Simulation summary

## SrSbBr [#11]
r2SCAN+rVV10 results
calculated band gap: 0.00 eV

## VFeIrPt [#47]
r²SCAN results
electrons per atom (filled shells, Pt 5d): 8.9
band centre from the Fermi level (filled shells, Pt 5d): -4.28 eV